Computed values

MnAl (space group Pmma, orthorhombic) by DFT-r2SCAN → intensity reflection coefficient at 450 nm 50 %, intensity reflection coefficient at 550 nm 54 %, intensity reflection coefficient at 633 nm 60 %, intensity reflection coefficient at 650 nm 59 %
CuCm2(SO4)2(TeO3)2 (space group P-1, triclinic) by r2SCAN+U → energy above the hull (EAH) 0.0 meV atom⁻¹, density 6.22 g/cm³, total magnetic moment 0.00 μB per formula unit, ΔEf with SOC -2.001 eV/atom
Cu67W33 amorphous alloy (at.%) by DFT-r2SCAN (remark: a learned potential made the glass; the alloy has partly unmixed; some cells are partly ordered; this method failed its lab check) → total thermal conductivity κ_tot at room temperature 6.11 W/mK, electronic thermal conductivity κe at room temperature 5.42 W/mK, lattice thermal conductivity at room temperature 0.68 W/mK
Rb2TiBrCl5 (space group I4mm) by DFT-PBEsol → formation energy -1.9 eV/atom